- tetragonal barium copper osmium oxide Ba₂CuOsO₆ (I4/mmm, tetragonal): r²SCAN ⟨μ_spin(Cu)⟩ including induced moments 0.84 Bohr magnetons, ⟨μ_spin(Os)⟩ including induced moments 1.77 Bohr magnetons
- Fe2P-type Pt₂Ge (P6̄2m, hexagonal): BEEF-vdW unit cell dimension a 6.816 angstrom, cell length c 3.600 angstrom; vs expt.: a = 6.68, c = 3.53 Å (Fe2P type)
- hexagonal Mg-Pt-Cu-Zn compound Mg₃Pt₃CuZn₂ (P6̄2m, hexagonal): r²SCAN spectral extent of optical hyperbolicity 0.00 eV, average imaginary part of the interband relative permittivity (800–2500 nm) 33
- hexagonal palladium gallium germanide PdGa₆Ge₂ (P6̄2m, hexagonal): r²SCAN Fermi-level density of states 0.37 per eV per atom
- orthorhombic ruthenium silicide RuSi₂ (Cmce, orthorhombic): r²SCAN max. polar LO freq. 474 1/cm
- infinite-layer CuSrO₂, -1.6% biaxial strain parallel to (001): LDA min. optical phonon freq. at Γ (imag. as negative) 158.4 1/cm
- orthorhombic lanthanum copper gallium sulfide La₂CuGaS₅ (Cmc2₁, orthorhombic): r2SCAN shifted to the HSE06 gap RI (long-wavelength limit) 2.64, high-frequency dielectric constant ε_∞ 6.95, RI at 589 nm 2.93, birefringence Δn at long wavelengths 0.086, birefringence at 589 nm 0.014, direct absorption edge (α = 1 μm⁻¹) 2.13 eV
- triclinic MgCo₄P₈O₂₈ (P1, triclinic): r2SCAN+U convex hull distance ΔE_hull 106 meV per atom, mass per unit volume 3.41 g/cm³